{"formula": "Rb2SbSiF9", "sg": "R3m", "xc": "r2SCAN meta-GGA", "energy of formation [eV per atom]": -3.09}
{"formula": "YbBe2Si2", "sg": "C2/m", "xc": "r2SCAN meta-GGA", "energy of formation [eV per atom]": -0.36}
{"formula": "YbFe2Si2", "sg": "I4/mmm", "xc": "r2SCAN meta-GGA", "energy of formation [eV per atom]": -0.48}
{"formula": "MgInCl3", "sg": "Cmcm", "xc": "r²SCAN+rVV10", "energy of formation [eV per atom]": -1.74}
{"formula": "GeBiSbTe4", "sg": "R3m", "case": "two-dimensional crystal, number of layers: 1", "xc": "r2SCAN meta-GGA", "remark": "doubtful: it includes the strain energy of another functional's geometry", "energy of formation [eV per atom]": -0.12}
{"formula": "Ag2CdS2", "sg": "I-42d", "xc": "r²SCAN+rVV10", "energy of formation [eV per atom]": -0.28}
{"formula": "Ba2AcTaO6", "sg": "R3", "xc": "HSE06 hybrid DFT", "energy of formation [eV per atom]": -3.09}
{"formula": "Li2Hg2S3", "sg": "I-4m2", "xc": "HSE06 hybrid DFT", "energy of formation [eV per atom]": -0.71}